Simulation summary

Formula & Symmetry & Method & Result \\
\hline
monoclinic V2Se3S & Pm & r2SCAN+rVV10 & worst-axis resistivity scaling figure of merit ρ0 × λ 87.5 ×10⁻¹⁶ Ω m²; transport spin polarization Pt -14 % \\
monoclinic Co2Mg5Y4 & P2/m & r²SCAN & magnetic moment per atom 0.00 Bohr magnetons per atom \\
tetragonal Pd3IrMg4 & P4/mmm & r²SCAN & minimum magnesium–iridium bond distance d_min 2.69 Å; minimum magnesium–palladium bond distance d_min 2.69 Å \\
orthorhombic Sr2GeO4 & Fddd & r²SCAN & Sr-projected mean phonon frequency 142 cm⁻¹; Ge-projected mean phonon frequency 294 cm⁻¹; O-projected mean phonon frequency 413 cm⁻¹ \\